crystal & symmetry & method & result \\
\hline
C28H22Cl2N2 & P-1 & r²SCAN+rVV10 & conventional cell volume (Z = 1) 523.3 Å³ \\
Sn3Te2I2 & R-3m, rhombohedral & DFT (r2SCAN) & conventional cell volume (hexagonal axes, 21 atoms) 775.1 Å³ \\
Hg2Zn2SeTe3 & P-4m2 & MACE-MPA-0 (machine-learned potential) & conventional cell volume (8 atoms) 252.4 Å³ \\
bismuth cobaltite (BiCoO3) & Pbcm, orthorhombic & r²SCAN+U & conventional cell volume (Z = 4) 264.6 Å³ \\
antimony(III) fluoride (SbF3) & C2221, orthorhombic & r²SCAN+rVV10 & conventional cell volume (16 atoms) 264.0 Å³ \\
Ti3Mo3C2N4 & P-3m1, trigonal & DFT (r2SCAN) & conventional cell volume (Z = 1) 121.9 Å³ \\
DyCr(BO3)2 & R-3 & r²SCAN+U & conventional cell volume (hexagonal axes) 305.4 Å³; number of formula units Z 3 \\
Ta5Co & P2/m & MACE-MPA-0 (machine-learned potential) & conventional cell volume 101.2 Å³; number of atoms in the cell 6 \\
Sc2S & P-3m1, trigonal & hybrid DFT (HSE06) & conventional cell volume (3 atoms) 61.92 Å³ \\
T′-phase lanthanum cuprate & - & PET-OMat-S (machine-learned potential) & conventional cell volume (14 atoms) 203.9 Å³ \\
Mg2PBr & P-6m2, hexagonal & DFT (PBEsol) & conventional cell volume 96.99 Å³; number of formula units Z 1; volume per atom 24.25 Å³ \\
boron trioxide (B2O3) & R-3c, rhombohedral & DFT (PBE) & conventional cell volume (hexagonal axes, 30 atoms) 190.5 Å³ \\
Cd4SeS3 & Pm-3m & DFT (PBE) & conventional cell volume (8 atoms) 172.7 Å³ \\
Ba3SiO3 & P4/nbm, tetragonal & DFT (r2SCAN) & conventional cell volume (28 atoms) 610.7 Å³ \\
SrMg3Pt2 & C2/m, monoclinic & DFT (r2SCAN) & conventional cell volume 532.8 Å³; number of formula units Z 4; volume per atom 22.20 Å³ \\
MoTiGaC & P-3m1, trigonal & PET-OMat-S (machine-learned potential) & conventional cell volume 108.3 Å³; number of formula units Z 2; volume per atom 13.54 Å³ \\